Calculated properties

GaIn5TeSe5 in Cm; r2SCAN+D3(BJ); hole eff. mass (directional harmonic avg.): 0.226 m₀
Zn5Mg3S6Se2 in P3m1, in the Cd3Zn5S6Se2 lattice; r2SCAN; hole eff. mass (directional harmonic avg.): 0.495 m₀